Compound, Space group, System, Method, Remark, Result, expt.
Y4Al3Cr3F30, R-3, -, r2SCAN, -, ρ_calc 3.53 g cm⁻³; formation energy ΔEcp relative to the most competing phases 38 meV/atom; cohesive energy (E_coh) 5.45 eV per atom, -
tetragonal Cd3ZnPt2Pd6, I4mm, -, r2SCAN, -, ρ_calc 12.57 g cm⁻³; mean nearest-neighbour distance 2.744 Å; a-axis length 4.117 Å; c-axis length 22.30 Å; average distance d_avg from Zn to the 12 nearest atoms 2.781 Å; average distance d_avg from Cd to the 12 nearest atoms 2.828 Å, -
monoclinic VFeMnF6, C2, -, r2SCAN+U, -, ρ_calc 4.13 g cm⁻³; formation energy ΔEcp relative to the most competing phases 42 meV/atom, -
rhombohedral Au4BaSb2, R-3m, -, r2SCAN, -, ρ_calc 11.21 g cm⁻³; mean nearest-neighbour distance 2.854 Å; a-axis length 4.739 Å; c-axis length 26.70 Å; mean distance between the Au site and its first-shell neighbors 3.037 Å, -
tetragonal Co2YB2, I4/mmm, -, r2SCAN, -, ρ_calc 6.46 g cm⁻³; formation energy ΔEcp relative to the most competing phases -48 meV/atom; cohesive energy (E_coh) 5.72 eV per atom; density of states at the Fermi level 0.30 per eV per atom, -
orthorhombic CdGeAs2, Pna2_1, -, r2SCAN+rVV10, -, ρ_calc 5.57 g cm⁻³; formation energy ΔEcp relative to the most competing phases 6 meV/atom; cohesive energy (E_coh) 3.00 eV per atom, "CdGeAs2 (chalcopyrite, I-42d): density 5.6 g/cm³ (298 K, crystalline)"
trigonal HgBaRa2Na2As2S2, P-3m1, -, r2SCAN, -, ρ_calc 5.30 g cm⁻³; formation energy ΔEcp relative to the most competing phases 21 meV/atom; cohesive energy (E_coh) 3.26 eV per atom, -
tetragonal TaInBiO6, P4_2nm, -, r2SCAN, -, ρ_calc 8.37 g cm⁻³, -
L12 AlNi3, -, (001) plane strained biaxially by +1.6%, r2SCAN, -, ρ_calc 7.602 g cm⁻³; mean nearest-neighbour distance 2.489 Å; min. Ni–1NN distance 2.489 Å; longest Ni bond length in the first coordination shell 2.533 Å; relative change in the (001) interplanar spacing -1.987 %, unstrained AlNi3 (Pm-3m): density 7.5 g/cm³
glassy (ZnO)0.652(Ga2O3)0.124(WO3)0.225, -, -, r2SCAN+rVV10, a learned potential made the glass, density d 5.75 g cm⁻³, -
ScFe3B2, P6/mmm, -, PBEsol, -, ρ_calc 6.317 g cm⁻³; mean nearest-neighbour distance 2.179 Å; a-axis length 4.883 Å; c-axis length 2.980 Å; average nearest-neighbor distance at the 4-coordinate Fe site 2.051 Å, -
glassy (SiO2)0.732(Al2O3)0.093(SrO)0.175, -, -, r2SCAN+rVV10, a learned potential made the glass, volumetric mass density 2.753 g cm⁻³; modulus of elasticity in tension 61.726 GPa; average number of nearest neighbors per cation 4.433; average bond length d_avg 1.887 Å; formation energy E_f -3.081 eV per atom, -
monoclinic Sn2SrCs2S4, C2/m, -, HSE06, -, ρ_calc 4.036 g cm⁻³; mean nearest-neighbour distance 2.793 Å; a-axis length 18.16 Å; cell length b 4.159 Å; c-axis length 8.820 Å; conventional unit cell angle β 117.3 degrees, -
glassy (SiO2)0.549(Al2O3)0.099(SrO)0.198(TiO2)0.154, -, -, r2SCAN+rVV10, a learned potential made the glass, volumetric mass density 3.054 g cm⁻³; modulus of elasticity in tension 72.683 GPa; average number of nearest neighbors per cation 4.749; average bond length d_avg 1.966 Å; formation energy E_f -3.148 eV per atom, -
rhombohedral ScTlTe2, R-3m, -, r2SCAN, -, ρ_calc 6.57 g cm⁻³; formation energy ΔEcp relative to the most competing phases -51 meV/atom; cohesive energy (E_coh) 3.75 eV per atom, -
glassy (GeO2)0.793(Nb2O5)0.149(TiO2)0.057, -, -, r2SCAN+rVV10, a learned potential made the glass, volumetric mass density 3.891 g cm⁻³; modulus of elasticity in tension 54.983 GPa; average number of nearest neighbors per cation 4.505; average bond length d_avg 1.818 Å; formation energy E_f -2.110 eV per atom, -
amorphous Zn53Sn39Ga8 oxide, -, -, r2SCAN+rVV10, a learned potential made the glass, density d 6.12 g cm⁻³, -
tetragonal Cs2PtC4N4, I4/mcm, -, r2SCAN, -, ρ_calc 3.82 g cm⁻³; formation energy ΔEcp relative to the most competing phases 19 meV/atom; cohesive energy (E_coh) 5.41 eV per atom, -
tetragonal ZrMgN2, I4_1/amd, -, r2SCAN, -, ρ_calc 5.21 g cm⁻³; formation energy ΔEcp relative to the most competing phases -112 meV/atom; cohesive energy (E_coh) 5.85 eV per atom, -
LaTaGe, P4/nmm, -, r2SCAN, -, ρ_calc 9.253 g cm⁻³; mean nearest-neighbour distance 2.865 Å; a-axis length 4.079 Å; c-axis length 8.467 Å; average nearest-neighbor distance at the 8-coordinate Ta site 2.818 Å, -
tetragonal In2Sr3, I4/mmm, -, r2SCAN+rVV10, -, ρ_calc 4.41 g cm⁻³; formation energy ΔEcp relative to the most competing phases 33 meV/atom; cohesive energy (E_coh) 2.68 eV per atom; density of states at the Fermi level 0.51 per eV per atom, -
tetragonal Ga2Mn5Si, I4/mmm, -, r2SCAN, -, ρ_calc 7.17 g cm⁻³; formation energy ΔEcp relative to the most competing phases 48 meV/atom; cohesive energy (E_coh) 3.53 eV per atom; density of states at the Fermi level 0.44 per eV per atom, -
trigonal Sn2S3Te, P3m1, -, r2SCAN+D3(BJ), -, ρ_calc 5.058 g cm⁻³; mean nearest-neighbour distance 2.647 Å; a-axis length 3.761 Å; c-axis length 12.36 Å; average nearest-neighbor distance at the 6-coordinate Sn site 2.671 Å, -
LaSn3P3, C2/m, -, HSE06, -, ρ_calc 5.18 g cm⁻³; formation energy ΔEcp relative to the most competing phases 65 meV/atom, -
hexagonal NiTi5Sb3, P6_3/mcm, -, r2SCAN, -, ρ_calc 7.06 g cm⁻³; formation energy ΔEcp relative to the most competing phases 4 meV/atom; cohesive energy (E_coh) 4.54 eV per atom; density of states at the Fermi level 0.65 per eV per atom, -
amorphous Zr60B25N15, -, -, r2SCAN, a learned potential made the glass, volumetric mass density 6.178 g cm⁻³; formation energy E_f -0.703 eV per atom, -
Sc3Zr3FeTe2, P-62m, -, r2SCAN, -, ρ_calc 6.24 g cm⁻³, -
orthorhombic BiLaSb, Cmcm, -, r2SCAN+D4, -, ρ_calc 7.83 g cm⁻³; formation energy ΔEcp relative to the most competing phases 120 meV/atom; density of states at the Fermi level 0.49 per eV per atom, -
orthorhombic CuHoO3, Pbcm, -, r2SCAN+U, -, ρ_calc 7.74 g cm⁻³; formation energy ΔEcp relative to the most competing phases 40 meV/atom, -
trigonal AlGeTe3, P-31m, -, r2SCAN+rVV10, -, ρ_calc 5.37 g cm⁻³; formation energy ΔEcp relative to the most competing phases -2 meV/atom; cohesive energy (E_coh) 3.36 eV per atom, -
trigonal PtCuSbO6, P-31c, -, r2SCAN, -, ρ_calc 8.05 g cm⁻³, -
glassy Si0.89B0.11O0.176N1.179, -, -, r2SCAN+rVV10, a learned potential made the glass, volumetric mass density 2.894 g cm⁻³; modulus of elasticity in tension 224.855 GPa; average number of nearest neighbors per cation 3.905; average bond length d_avg 1.706 Å; formation energy E_f -1.250 eV per atom, -